YFe4P12 (Im-3, #204) was studied in r2SCAN, where its unscreened Drude plasma energy equals 1.58 eV, its lowest plasmon energy equals 21.77 eV, its opaque-surface solar absorptance α_sol equals 57 %, its T_lum (film thickness 10 nm) equals 24 % and its mean imaginary dielectric constant ε₂ due to interband transitions at wavelengths of 800 to 2500 nm equals 4.5.
Mg2Pt2Ge (C2/c, #15) was studied in r2SCAN, where its unscreened Drude plasma energy equals 4.65 eV, its minimum Drude plasma frequency over polarization directions equals 3.48 eV, its lowest plasmon energy equals 17.01 eV, its LSPR quality factor −ε′/ε″ (λ = 633 nm) equals 0.16, its opaque-surface solar absorptance α_sol equals 44 % and its T_lum (film thickness 10 nm) equals 30 %.
La12Ni6Ga (Im-3, #204) was studied in r2SCAN, where its unscreened Drude plasma energy equals 2.13 eV, its lowest plasmon energy equals 10.94 eV, its LSPR quality factor −ε′/ε″ (λ = 633 nm) equals 0.40, its opaque-surface solar absorptance α_sol equals 37 %, its T_lum (film thickness 10 nm) equals 26 % and its mean imaginary dielectric constant ε₂ due to interband transitions at wavelengths of 800 to 2500 nm equals 51.
Na6AgBr8 (Fm-3m, #225) was studied in r²SCAN+rVV10, where its unscreened Drude plasma energy equals 0.73 eV, its lowest plasmon energy equals 0.56 eV, its width of the transparent region above the plasmon frequency equals 0.39 eV, its opaque-surface solar absorptance α_sol equals 91 %, its T_lum (film thickness 10 nm) equals 94 % and its mean imaginary dielectric constant ε₂ due to interband transitions at wavelengths of 800 to 2500 nm equals 0.88.
Cu2SbTe2 (P6_3/mmc, #194) was studied in r²SCAN+rVV10, where its unscreened Drude plasma energy equals 3.88 eV, its lowest plasmon energy equals 16.64 eV, its LSPR quality factor −ε′/ε″ (λ = 633 nm) equals 0.42, its opaque-surface solar absorptance α_sol equals 34 %, its T_lum (film thickness 10 nm) equals 18 % and its energy width ΔE of the hyperbolic window equals 0.00 eV.
Ba4SrPa3O12 (Im-3m, #229) was studied in r2SCAN, where its unscreened Drude plasma energy equals 0.60 eV, its lowest plasmon energy equals 0.27 eV, its interband absorption edge equals 5.20 eV, its width of the transparent region above the plasmon frequency equals 4.93 eV, its opaque-surface solar absorptance α_sol equals 88 % and its T_lum (film thickness 10 nm) equals 94 %.
Within r2SCAN, Ca2Ni3IrSb4 (P-4m2) is found to have an unscreened Drude plasma energy of 3.87 eV, a minimum Drude plasma frequency over polarization directions of 2.99 eV, a lowest plasmon energy of 15.73 eV, a LSPR quality factor −ε′/ε″ (λ = 633 nm) of 0.22, an opaque-surface solar absorptance α_sol of 44 % and a T_lum (film thickness 10 nm) of 41 %.
IrPt2Zn5 (I4/mmm, #139) was studied in r2SCAN, where its unscreened Drude plasma energy equals 6.59 eV, its minimum Drude plasma frequency over polarization directions equals 4.88 eV, its lowest plasmon energy equals 12.89 eV, its LSPR quality factor −ε′/ε″ (λ = 633 nm) equals 0.51, its opaque-surface solar absorptance α_sol equals 32 % and its T_lum (film thickness 10 nm) equals 32 %.
Within r2SCAN, WMoCr (P3m1, #156) is found to have an unscreened Drude plasma energy of 5.95 eV, a minimum Drude plasma frequency over polarization directions of 5.87 eV, a lowest plasmon energy of 11.73 eV, an opaque-surface solar absorptance α_sol of 37 %, a T_lum (film thickness 10 nm) of 13 % and an energy width ΔE of the hyperbolic window of 0.00 eV.
LaRuSn2 (P2_1/m, #11) was studied in r2SCAN, where its unscreened Drude plasma energy equals 3.01 eV, its minimum Drude plasma frequency over polarization directions equals 2.34 eV, its lowest plasmon energy equals 14.03 eV, its opaque-surface solar absorptance α_sol equals 51 %, its T_lum (film thickness 10 nm) equals 28 % and its energy width ΔE of the hyperbolic window equals 0.00 eV.
Pt3O4 (platinum(II,IV) oxide) (Pm-3n, #223) was studied in r2SCAN, where its unscreened Drude plasma energy equals 3.33 eV, its lowest plasmon energy equals 1.88 eV, its width of the transparent region above the plasmon frequency equals 0.00 eV, its opaque-surface solar absorptance α_sol equals 46 %, its T_lum (film thickness 10 nm) equals 53 % and its mean imaginary dielectric constant ε₂ due to interband transitions at wavelengths of 800 to 2500 nm equals 30.
Within r2SCAN, CaPd6Si4 (P-6m2, #187) is found to have an unscreened Drude plasma energy of 3.74 eV, a minimum Drude plasma frequency over polarization directions of 3.54 eV, a lowest plasmon energy of 17.79 eV, a LSPR quality factor −ε′/ε″ (λ = 633 nm) of 0.08, an opaque-surface solar absorptance α_sol of 42 % and a T_lum (film thickness 10 nm) of 31 %.
Within r2SCAN, CaHfNbIr2 (I-4m2) is found to have an unscreened Drude plasma energy of 3.38 eV, a minimum Drude plasma frequency over polarization directions of 3.30 eV, a lowest plasmon energy of 13.08 eV, an opaque-surface solar absorptance α_sol of 51 %, a T_lum (film thickness 10 nm) of 36 % and an energy width ΔE of the hyperbolic window of 0.00 eV.
Within r2SCAN, Ba2AgIn (P4/mmm) is found to have an unscreened Drude plasma energy of 3.40 eV, a minimum Drude plasma frequency over polarization directions of 3.30 eV, a lowest plasmon energy of 8.96 eV, a LSPR quality factor −ε′/ε″ (λ = 633 nm) of 0.33, an opaque-surface solar absorptance α_sol of 41 % and a T_lum (film thickness 10 nm) of 43 %.
Ag5Au2Sn (Pbam, #55) was studied in r2SCAN, where its unscreened Drude plasma energy equals 6.38 eV, its minimum Drude plasma frequency over polarization directions equals 6.11 eV, its LSPR quality factor −ε′/ε″ (λ = 633 nm) equals 1.4, its opaque-surface solar absorptance α_sol equals 20 %, its T_lum (film thickness 10 nm) equals 30 % and its energy width ΔE of the hyperbolic window equals 0.00 eV.
Zr3AuC2 (P6_3/mmc, #194) was studied in r2SCAN, where its unscreened Drude plasma energy equals 3.54 eV, its minimum Drude plasma frequency over polarization directions equals 2.59 eV, its lowest plasmon energy equals 14.11 eV, its opaque-surface solar absorptance α_sol equals 47 %, its T_lum (film thickness 10 nm) equals 30 % and its energy width ΔE of the hyperbolic window equals 0.00 eV.
Within r2SCAN, HfTi2C2 (R-3m, #166) is found to have an unscreened Drude plasma energy of 3.29 eV, a minimum Drude plasma frequency over polarization directions of 2.79 eV, a lowest plasmon energy of 9.20 eV, an opaque-surface solar absorptance α_sol of 51 %, a T_lum (film thickness 10 nm) of 30 % and an energy width ΔE of the hyperbolic window of 0.00 eV.
Within r2SCAN, Ca3YIn4 (P4/mmm, #123) is found to have an unscreened Drude plasma energy of 4.98 eV, a minimum Drude plasma frequency over polarization directions of 4.79 eV, a lowest plasmon energy of 11.66 eV, a LSPR quality factor −ε′/ε″ (λ = 633 nm) of 0.23, an opaque-surface solar absorptance α_sol of 37 % and a T_lum (film thickness 10 nm) of 24 %.
Pd2AuO4 (I4_1/a, #88) was studied in r2SCAN, where its unscreened Drude plasma energy equals 2.91 eV, its minimum Drude plasma frequency over polarization directions equals 0.44 eV, its opaque-surface solar absorptance α_sol equals 61 %, its T_lum (film thickness 10 nm) equals 39 %, its energy width ΔE of the hyperbolic window equals 0.39 eV and its mean imaginary dielectric constant ε₂ due to interband transitions at wavelengths of 800 to 2500 nm equals 8.2.
ordered Sr0.5Ca0.5Pt4B (P6/mmm, #191) was studied in r2SCAN, where its unscreened Drude plasma energy equals 4.26 eV, its minimum Drude plasma frequency over polarization directions equals 3.65 eV, its lowest plasmon energy equals 13.16 eV, its LSPR quality factor −ε′/ε″ (λ = 633 nm) equals 0.16, its opaque-surface solar absorptance α_sol equals 40 % and its T_lum (film thickness 10 nm) equals 26 %.
YPtIn5 (P4/mmm, #123) was studied in r2SCAN, where its unscreened Drude plasma energy equals 5.57 eV, its minimum Drude plasma frequency over polarization directions equals 4.22 eV, its lowest plasmon energy equals 12.10 eV, its LSPR quality factor −ε′/ε″ (λ = 633 nm) equals 0.11, its opaque-surface solar absorptance α_sol equals 35 % and its T_lum (film thickness 10 nm) equals 17 %.
Within r2SCAN, Ba3Nb4O12 (Im-3m, #229) is found to have an unscreened Drude plasma energy of 3.59 eV, a lowest plasmon energy of 1.75 eV, a width of the transparent region above the plasmon frequency of 2.18 eV, an opaque-surface solar absorptance α_sol of 55 %, a T_lum (film thickness 10 nm) of 98 % and a mean imaginary dielectric constant ε₂ due to interband transitions at wavelengths of 800 to 2500 nm of 1.1.
Within r2SCAN, Dy2Al3Si2 (C2/m, #12) is found to have an unscreened Drude plasma energy of 4.34 eV, a minimum Drude plasma frequency over polarization directions of 3.88 eV, a lowest plasmon energy of 15.69 eV, an opaque-surface solar absorptance α_sol of 41 %, a T_lum (film thickness 10 nm) of 16 % and an energy width ΔE of the hyperbolic window of 0.00 eV.
Cu12ZnGe3 (P4/mmm, #123) was studied in r2SCAN, where its unscreened Drude plasma energy equals 7.32 eV, its minimum Drude plasma frequency over polarization directions equals 6.79 eV, its lowest plasmon energy equals 16.63 eV, its LSPR quality factor −ε′/ε″ (λ = 633 nm) equals 2.6, its opaque-surface solar absorptance α_sol equals 21 % and its T_lum (film thickness 10 nm) equals 44 %.